DFT results

Task: estimate the r2SCAN+rVV10 result for Rb2MnAlSe4 in Fddd.
Answer: magnetic moment 4.0 μB/formula unit